Calculated properties

trigonal ordered Ga0.5Al0.5N (P3m1, no. 156) by GGA-PBEsol => lowest zone-centre optic mode frequency (negative when imaginary) 181.3 cm-1, average κ_L at 300 K 172.7 W/m·K, κ_ph(300 K) perpendicular to the c axis 197.6 W/m·K, lattice thermal conductivity in the c direction at 300 K 122.8 W/m·K, isotopically pure lattice thermal conductivity κ_pure at 300 K, averaged over x, y and z 185.4 W/m·K
trigonal YScInN3 (P3m1, no. 156) by PET-MAD-S 1.6 (machine-learned potential) => lowest zone-centre optic mode frequency (negative when imaginary) 112.4 cm-1, average κ_L at 300 K 9.431 W/m·K, κ_ph(300 K) perpendicular to the c axis 9.651 W/m·K, lattice thermal conductivity in the c direction at 300 K 8.990 W/m·K, isotopically pure lattice thermal conductivity κ_pure at 300 K, averaged over x, y and z 9.436 W/m·K
cubic HfNiGe (F-43m, no. 216) by r²SCAN => lowest zone-centre optic mode frequency (negative when imaginary) 199.0 cm-1
hexagonal LaCu2 (P6/mmm, no. 191), at 10 GPa by optB88-vdW => lowest zone-centre optic mode frequency (negative when imaginary) 138.8 cm-1
hexagonal CuS (P63/mmc, no. 194) by PET-OMat-S (machine-learned potential) => lowest zone-centre optic mode frequency (negative when imaginary) 97.43 cm-1
α′-Ag3In (Pm-3m) by MACE-MPA-0 (machine-learned potential) => lowest zone-centre optic mode frequency (negative when imaginary) 81.96 cm-1
tetragonal ordered In0.5Sc0.5N (P-4m2, no. 115), on the lattice of InGaN2 by GGA-PBEsol => lowest zone-centre optic mode frequency (negative when imaginary) 131.9 cm-1
tetragonal ordered Rb0.5K0.5Cl (P4/mmm, no. 123) by PBE+D3(BJ) => lowest zone-centre optic mode frequency (negative when imaginary) 47.21 cm-1, average high-frequency dielectric constant 2.335, long-wavelength index of refraction (isotropic average) 1.528, birefringence Δn (n_e − n_o) -0.003
rocksalt LaTe (Fm-3m, no. 225), -1.5% biaxial strain in the (111) plane by GGA-PBE => lowest zone-centre optic mode frequency (negative when imaginary) 144.7 cm-1
hexagonal ZrMoNb2N4 (P-6m2, no. 187) by r²SCAN => lowest zone-centre optic mode frequency (negative when imaginary) 105.5 cm-1
rhombohedral RbO3Br (R3m, no. 160), -0.5% biaxial strain in the (0001) plane by GGA-PBEsol => lowest zone-centre optic mode frequency (negative when imaginary) 75.52 cm-1
cubic Rb2SiF6 (Fm-3m, no. 225) by GGA-PBEsol => lowest zone-centre optic mode frequency (negative when imaginary) 68.47 cm-1
rhombohedral ZrHfC (R3m, no. 160) by GGA-PBEsol => lowest zone-centre optic mode frequency (negative when imaginary) 167.4 cm-1, phonon resistivity ρ_ph perpendicular to c at T = 300 K 19.19 μΩ-cm, phonon-induced electrical resistivity in the c direction at 300 K 33.13 μΩ-cm, electron-phonon coupling constant λ 0.314, electronic MFP λ_e (T = 300 K) 7.224 nm
Zr2HfN3 (P-3m1) by r²SCAN => lowest zone-centre optic mode frequency (negative when imaginary) 119.5 cm-1
AlB2-type TiB2, +1.2% uniaxial strain along [1-100] by PET-MAD-S 1.6 (machine-learned potential) => lowest zone-centre optic mode frequency (negative when imaginary) 478.4 cm-1
In2SeS (P63mc) by MACE-MPA-0+D3(BJ) (machine-learned potential) => lowest zone-centre optic mode frequency (negative when imaginary) 23.87 cm-1
rhombohedral WMoC (R3m, no. 160) by GGA-PBEsol => lowest zone-centre optic mode frequency (negative when imaginary) 146.0 cm-1, phonon resistivity ρ_ph perpendicular to c at T = 300 K 10.73 μΩ-cm, phonon-induced electrical resistivity in the c direction at 300 K 16.34 μΩ-cm, electron-phonon coupling constant λ 0.446, electronic MFP λ_e (T = 300 K) 7.093 nm
tetragonal AlAg (P4/nmm, no. 129) by GGA-PBEsol => lowest zone-centre optic mode frequency (negative when imaginary) 72.75 cm-1
tetragonal NbCo2Al (P4/mmm, no. 123) by SevenNet-0 (machine-learned potential) => lowest zone-centre optic mode frequency (negative when imaginary) 84.66 cm-1
tetragonal Hf2Pd (I4/mmm, no. 139), +1% biaxial strain in the (001) plane by r²SCAN => lowest zone-centre optic mode frequency (negative when imaginary) 110.6 cm-1
alpha-NaFeO2-type KBiS2 by GGA-PBEsol => lowest zone-centre optic mode frequency (negative when imaginary) 72.18 cm-1, average κ_L at 300 K 2.089 W/m·K, κ_ph(300 K) perpendicular to the c axis 2.418 W/m·K, isotopically pure lattice thermal conductivity κ_pure at 300 K, averaged over x, y and z 2.092 W/m·K
Al3AsSb2 (P3m1) by GGA-PBEsol => lowest zone-centre optic mode frequency (negative when imaginary) 44.47 cm-1, average κ_L at 300 K 27.06 W/m·K, κ_ph(300 K) perpendicular to the c axis 29.52 W/m·K, lattice thermal conductivity in the c direction at 300 K 22.15 W/m·K, isotopically pure lattice thermal conductivity κ_pure at 300 K, averaged over x, y and z 27.46 W/m·K
CsSr2AsCl2 (P-6m2) by GGA-PBEsol => lowest zone-centre optic mode frequency (negative when imaginary) 33.96 cm-1
CdI2-type HfS2 by DFT-LDA => lowest zone-centre optic mode frequency (negative when imaginary) 153.8 cm-1
antifluorite Na2Te, at 6 GPa by GGA-PBEsol => lowest zone-centre optic mode frequency (negative when imaginary) 195.4 cm-1, average κ_L at 300 K 7.583 W/m·K, isotopically pure lattice thermal conductivity κ_pure at 300 K, averaged over x, y and z 7.761 W/m·K
hexagonal CdNi2Si (P63/mmc, no. 194) by SevenNet-l3i5 (machine-learned potential) => lowest zone-centre optic mode frequency (negative when imaginary) 82.88 cm-1
cubic NiSi2 (Fm-3m, no. 225), at 8 GPa by GFN1-xTB (tight binding) => lowest zone-centre optic mode frequency (negative when imaginary) 214.1 cm-1
tetragonal TiTaW2 (P4mm, no. 99) by GGA-PBEsol => lowest zone-centre optic mode frequency (negative when imaginary) 111.3 cm-1, phonon resistivity ρ_ph perpendicular to c at T = 300 K 15.44 μΩ-cm, phonon-induced electrical resistivity in the c direction at 300 K 21.52 μΩ-cm, electron-phonon coupling constant λ 0.745, electronic MFP λ_e (T = 300 K) 4.037 nm
trigonal Rb2PtC2 (P-3m1, no. 164) by GGA-PBEsol => lowest zone-centre optic mode frequency (negative when imaginary) 36.79 cm-1, average κ_L at 300 K 6.829 W/m·K, κ_ph(300 K) perpendicular to the c axis 1.387 W/m·K, lattice thermal conductivity in the c direction at 300 K 17.71 W/m·K, isotopically pure lattice thermal conductivity κ_pure at 300 K, averaged over x, y and z 6.890 W/m·K
tetragonal TaRhRu2 (P4/mmm, no. 123) by r²SCAN => lowest zone-centre optic mode frequency (negative when imaginary) 126.4 cm-1
cubic Al2Ru (Fm-3m, no. 225) by BLYP => lowest zone-centre optic mode frequency (negative when imaginary) 212.5 cm-1
YTiSn (P4/nmm) by PET-OMat-S (machine-learned potential) => lowest zone-centre optic mode frequency (negative when imaginary) 78.47 cm-1